Simulation summary

Compound, Symmetry, Theory, Result
C18H11N3O2, "P1, no. 1", r2SCAN+rVV10, unit cell volume 691.6 Å³; number of atoms in the cell 68
NiSb4Te7, "P-3m1, no. 164", rev-vdW-DF2, volume of the unit cell 356.2 Å³; number of atoms in the cell 12; volume per atom 29.68 Å³
Na2LiAs, "P6_3/mmc, no. 194", r2SCAN meta-GGA, conventional cell volume 171.8 Å³; number of formula units Z 2; volume per atom 21.48 Å³
Mo3Si4O8S6, "P-62m, no. 189", r2SCAN+rVV10, unit cell volume (Z = 1) 333.9 Å³
Ba3GeO5, "I4/mcm, no. 140", DFT (PBE), unit-cell volume (36 atoms) 639.4 Å³
Pt2Bi3Sb, "P2_1, no. 4", DFT (PBEsol), volume of the conventional unit cell 295.1 Å³; number of formula units Z 2; volume per atom 24.59 Å³
RuPd2NiGe2, "P-4m2, no. 115", PET-OMat-S (machine-learned potential), cell volume (Z = 1) 88.32 Å³
K2MgV2O7, "P4_2/mnm, no. 136", r2SCAN meta-GGA, unit cell volume 794.9 Å³; number of atoms in the cell 48
MgAuB4, "P6/mmm, no. 191", MS2, volume of the conventional unit cell 58.95 Å³; number of atoms in the cell 6
ZrRuTe, "F-43m, no. 216", r2SCAN meta-GGA, cell volume V (12 atoms) 249.0 Å³
A15 Cr3Ga, Pm-3n, r2SCAN meta-GGA, cell volume (Z = 2) 115.1 Å³
Ba2HfSe4, I4/mmm, mBEEF, volume of the conventional unit cell 438.2 Å³; number of formula units Z 2